DFT results

Calculations on MnFeO4H [Pc] with r²SCAN+U yield a total spin moment of 0.00 μB/formula unit.
With r²SCAN+rVV10, we obtain for wadeite-type K2Si4O9 a total spin moment of 0.00 μB/formula unit.
With DFT-r2SCAN, we obtain for LaLuSe3 [Cmcm] a total spin moment of 0.00 μB/formula unit.
Calculations on SnZrS4 [P2/m] with r²SCAN+rVV10 yield a total spin moment of 0.00 μB/formula unit.
Calculations on pyrochlore-type NiF3 with r²SCAN+U yield a total spin moment of 1.0 μB/formula unit.
Calculations on ScTi4N6 [C2/m] with DFT-r2SCAN yield a total spin moment of 0.00 μB/formula unit.
Calculations on SnAl3CdAs5 [P1] with r²SCAN+rVV10 yield a total spin moment of 0.00 μB/formula unit.
With DFT-PBE, we obtain for GaFe3Zr2 [P6_3/mmc] (remark: other calculations of this phase find no net moment) a total spin moment of 3.61 μB/formula unit.
With DFT-r2SCAN, we obtain for AgAs2O6 [C2/m] a total spin moment of 0.00 μB/formula unit.
Calculations on Ga3Pd4Y2 [Cmce] with DFT-r2SCAN yield a total spin moment of 0.00 μB/formula unit.
With r²SCAN+rVV10, we obtain for NpBa3S6 [R-3c] a total spin moment of 0.00 μB/formula unit.
Calculations on Sn2MnSe3S3 [Cm] with DFT-PBEsol (remark: another spin order may be lower) yield a total spin moment of 2.91 μB/formula unit.
Calculations on CrSrRbCl6 [P-31c] with r²SCAN+U+rVV10 yield a total spin moment of 3.00 μB/formula unit.
Calculations on Fe2La2Ge2N [C2/m] with DFT-r2SCAN yield a total spin moment of 0.00 μB/formula unit.
With DFT-r2SCAN, we obtain for C15 Ni2Hf [Fd-3m] a total spin moment of 0.00 μB/formula unit.
Calculations on ZrO4Se [Pnma] with r²SCAN+D4 yield a total spin moment of 0.00 μB/formula unit.